Computed values

We ran r²SCAN on rhombohedral Sc2InSe (space group R3m, No. 160) (remark: metallic, and in good metals electrons carry most of the heat) and found that its κ_e at 300 K (Wiedemann–Franz, PBEsol) is 15 W/mK, its bulk-to-shear modulus ratio is 1.82, its speed of sound (longitudinal) is 4.91 km s⁻¹, its shear-wave speed c_s is 2.77 km s⁻¹, its average sound speed v_avg is 3.08 km s⁻¹, its Debye temperature (Θ_D) is 324 K and its minimum lattice thermal conductivity κ_min is 0.73 W/mK.
We ran r²SCAN on trigonal CaMgPt2Al2 (space group P-3m1, No. 164) (remark: metallic, and in good metals electrons carry most of the heat) and found that its carrier thermal conductivity at 300 K according to the Wiedemann–Franz law is 53 W/mK, its bulk-to-shear modulus ratio is 2.07, its speed of sound (longitudinal) is 4.20 km s⁻¹, its shear-wave speed c_s is 2.27 km s⁻¹, its average sound speed v_avg is 2.54 km s⁻¹, its Debye temperature (Θ_D) is 283 K and its minimum lattice thermal conductivity κ_min is 0.68 W/mK.